1. SrP3 (space group No. 12): r²SCAN+SOC (remark: The undoped crystal's own electrons and holes change the coefficient by 10 μV/K or more up to 10¹⁸ per cm³ at 600 K and up to 10¹⁹ at 900 K, and the second set's often at heavier doping and lower temperature too. Those values, of which some even have their sign reversed, hang on the gap, and on giving electrons and holes the same relaxation time. r2SCAN usually makes a gap too narrow. HSE06 gives these bands a gap of 0.96 eV) S (undoped, highest-σ direction, 300 K) -15 μV/K, S (undoped, highest-σ direction, 600 K) 16 μV/K, S (undoped, highest-σ direction, 900 K) 12 μV/K, 300 K undoped thermopower along the axis of second-highest σ -420 μV/K, 600 K undoped thermopower along the axis of second-highest σ -296 μV/K, 900 K undoped thermopower along the axis of second-highest σ -333 μV/K
2. AgIn2AsTe2 (space group No. 119): HSE06+SOC undoped thermopower at room temperature with ∇T along a -413 μV/K, undoped thermopower at 600 K with ∇T along a -229 μV/K, undoped thermopower at 900 K with ∇T along a -151 μV/K, intrinsic S_cc(600 K) -257 μV/K, intrinsic S_cc(900 K) -186 μV/K
3. Ga2MoO6 (space group No. 136): r²SCAN+SOC (remark: The undoped crystal's own electrons and holes change the coefficient by 10 μV/K or more up to 10¹⁸ per cm³ at 900 K, and the second set's often at heavier doping and lower temperature too. Those values hang on the gap, and on giving electrons and holes the same relaxation time. r2SCAN usually makes a gap too narrow. HSE06 gives these bands a gap of 2.00 eV) S (undoped, 600 K) -387 μV/K, S (undoped, 900 K) -276 μV/K
4. KLaPdO3 (space group No. 12): r²SCAN+SOC (remark: The undoped crystal's own electrons and holes change the coefficient by 10 μV/K or more up to 10¹⁹ per cm³ at 600 K and up to 10²⁰ at 900 K, and the second set's often at heavier doping and lower temperature too. Those values, of which some even have their sign reversed, hang on the gap, and on giving electrons and holes the same relaxation time. r2SCAN usually makes a gap too narrow. HSE06 gives these bands a gap of 2.19 eV) S (undoped, 600 K) -499 μV/K, S (undoped, 900 K) -359 μV/K